Ca<sub>4</sub>AgAuN<sub>2</sub> (space group Amm2) was studied in r²SCAN, where its mean Bader basin volume (Ca) equals 13.9 Å³, its mean Bader basin volume (Ag) equals 29.9 Å³, its mean Bader basin volume (Au) equals 32.8 Å³ and its mean Bader basin volume (N) equals 20.5 Å³.
Within r2SCAN+rVV10, lanthanum phosphide (LaP) (space group P6<sub>3</sub>/mmc) is found to have a mean Bader basin volume (La) of 23.1 Å³ and a mean Bader basin volume (P) of 31.5 Å³.
Cu3AuZn6 (space group P21/m) was studied in r²SCAN, where its mean Bader basin volume (Cu) equals 12.9 Å³, its mean Bader basin volume (Au) equals 19.4 Å³ and its mean Bader basin volume (Zn) equals 12.7 Å³.
SrI2-type calcium chloride was studied in r²SCAN, where its mean Bader basin volume (Ca) equals 13.4 Å³ and its mean Bader basin volume (Cl) equals 30.9 Å³.